Calculated properties

* silver scandium selenide (AgScSe2) in P-3m1, No. 164: HSE06+D3 bulk modulus calculated with the HSE06 hybrid functional 77 GPa, shear modulus (HSE06) 29 GPa, elastic modulus E at the HSE06 level 77 GPa, average speed of sound 2.415 km/s, modulus of rigidity for the most compliant shear plane and direction 22.7 GPa
* ZnBeAlPN4 in I-4, No. 82: DFT-HSE06 bulk modulus calculated with the HSE06 hybrid functional 216 GPa, shear modulus (HSE06) 140 GPa, elastic modulus E at the HSE06 level 345 GPa